r²SCAN gives SrNb<sub>2</sub>O<sub>6</sub> [Pbam] a clamped-ion dielectric permittivity ε(∞) of 4.71, a vibrational part of the static dielectric constant of 44.6, a refraction index of 2.17, an optical anisotropy Δn of 0.294, a below-gap reflectance of 0.136 and an electronic polarizability volume of 15.9 Å³ per formula unit.

r²SCAN gives CaNb2O(P4O13)(P2O7) [C2/m] a clamped-ion dielectric permittivity ε(∞) of 2.84, a vibrational part of the static dielectric constant of 5.35, a refraction index of 1.69, an optical anisotropy Δn of 0.056, a below-gap reflectance of 0.065 and an electronic polarizability volume of 39.8 Å³ per formula unit.

r²SCAN+rVV10 and HSE06 predicts that Fe(C<sub>3</sub>H<sub>6</sub>O)<sub>2</sub>(SCN)<sub>2</sub> [P-1] has a clamped-ion dielectric permittivity ε(∞) of 2.80, a vibrational part of the static dielectric constant of 1.11, a refraction index of 1.67, an optical anisotropy Δn of 0.296, a below-gap reflectance of 0.064 and an electronic polarizability volume of 26.6 Å³ per formula unit.

HSE06 predicts that CaLa3VO8 [Cmcm] has a clamped-ion dielectric permittivity ε(∞) of 3.72, a refraction index of 1.93, an optical anisotropy Δn of 0.063, a below-gap reflectance of 0.100 and an electronic polarizability volume of 23.2 Å³ per formula unit.